First-principles data

| Compound | Space group | Functional | Electron band mass [m0] |
|---|---|---|---|
| C₅H₉I₄Hg₂NO₂ | P1 | HSE06+D3 | 0.88 |